Calculations on MnCoS2 [R-3m, no. 166] with CHGNet 0.3.0 (machine-learned potential) yield a conventional cell volume (hexagonal axes, Z = 3) of 169.3 Å³.